{"compound": "La5Ag4Zn", "space_group": "P4/mmm, #123", "method": "PET-OMAD-S (machine-learned potential)", "remark": "doubtful: it relaxed to a cell whose proportions differ from the given one's by over 8%", "unit cell volume (10 atoms) [Å³]": 262.2}
{"compound": "AlGa3TeS2Se", "space_group": "Cm, #8", "method": "PET-OMAD-S+D3(BJ) (machine-learned potential)", "unit cell volume [Å³]": 734.9, "number of formula units Z": 4}
{"compound": "Mg8Ni2Rh", "space_group": "C2/m, #12", "method": "DFT-r2SCAN", "cell volume V [Å³]": 376.0, "number of formula units Z": 2}
{"compound": "HgAl2Se2", "space_group": "R-3m", "method": "mBEEF", "volume of the conventional unit cell (hexagonal axes) [Å³]": 458.4, "number of formula units Z": 3}
{"compound": "TaZr2GeO8", "space_group": "P-4m2", "method": "DFT-PBEsol", "unit-cell volume (Z = 1) [Å³]": 130.2, "volume per atom [Å³]": 10.85}
{"compound": "HgZnS2", "space_group": "R3m", "method": "PET-OMat-S (machine-learned potential)", "volume of the unit cell (hexagonal axes, 12 atoms) [Å³]": 281.0, "volume per atom [Å³]": 23.42}
{"compound": "TaIrGe", "space_group": "P-42m, #111", "method": "DFT-PBEsol", "unit cell volume [Å³]": 216.6, "number of formula units Z": 4, "volume per atom [Å³]": 18.05}
{"compound": "CSi4", "space_group": "R-3m, #166", "method": "PET-OMAD-S (machine-learned potential)", "cell volume V (hexagonal axes) [Å³]": 472.2, "number of atoms in the cell": 30, "volume per atom [Å³]": 15.74}
{"compound": "Sr4In3AuN4", "space_group": "I4mm, #107", "method": "SevenNet-0 (machine-learned potential)", "conventional cell volume (Z = 2) [Å³]": 491.8}
{"compound": "RhPd5", "space_group": "P4/mmm", "method": "SevenNet-l3i5 (machine-learned potential)", "unit cell volume [Å³]": 91.29, "number of formula units Z": 1, "volume per atom [Å³]": 15.21}
{"compound": "ZrNbAlC", "space_group": "P-3m1, #164", "method": "r2SCAN+D3(BJ)-ATM", "unit cell volume [Å³]": 126.4, "number of formula units Z": 2, "volume per atom [Å³]": 15.80}
{"compound": "Ti4Fe3Rh", "space_group": "P4/mmm", "method": "PET-OMat-S (machine-learned potential)", "unit cell volume (Z = 1) [Å³]": 107.5}
{"compound": "FeCoPd", "space_group": "Imm2, #44", "method": "DFT-PBEsol", "cell volume [Å³]": 73.77, "number of atoms in the cell": 6}
{"compound": "Ag2CuVTe4", "space_group": "P-42m, #111", "method": "DFT-r2SCAN", "unit cell volume (8 atoms) [Å³]": 242.0}
{"compound": "PdCu2Ga", "space_group": "P4/mmm", "method": "MACE-MPA-0 (machine-learned potential)", "unit cell volume (Z = 1) [Å³]": 53.99}
{"compound": "Ni15O16", "space_group": "I4/mmm, #139", "method": "r2SCAN+U", "volume of the conventional unit cell (62 atoms) [Å³]": 577.2}
{"compound": "K4YSb3Te8", "space_group": "R-3m, #166", "method": "r2SCAN+rVV10", "unit cell volume (hexagonal axes, Z = 3) [Å³]": 1668}
{"compound": "Sc3AsN", "space_group": "Cmcm, #63", "method": "DFT-r2SCAN", "cell volume [Å³]": 329.0, "number of atoms in the cell": 20}
{"compound": "Ca3MgAl8", "space_group": "P-4m2, #115", "method": "DFT-r2SCAN", "volume of the unit cell [Å³]": 246.4, "number of formula units Z": 1, "volume per atom [Å³]": 20.53}
{"compound": "LiBiTe2", "space_group": "Fdd2, #43", "method": "r2SCAN+rVV10", "unit cell volume [Å³]": 958.4, "number of atoms in the cell": 32}
{"compound": "CsKPo4", "space_group": "P4/mmm, #123", "method": "r2SCAN+rVV10", "unit-cell volume [Å³]": 264.9, "number of formula units Z": 1}
{"compound": "RbWO3", "space_group": "Pm-3m, #221", "method": "r2SCAN+D3(BJ)", "conventional cell volume (Z = 1) [Å³]": 62.08}
{"compound": "magnesium germanium nitride", "space_group": "Pca2_1, #29", "method": "DFT-r2SCAN", "unit cell volume (Z = 8) [Å³]": 375.4}
{"compound": "Y2Pt3Si", "space_group": "P-1, #2", "method": "DFT-r2SCAN", "unit cell volume (Z = 4) [Å³]": 461.8}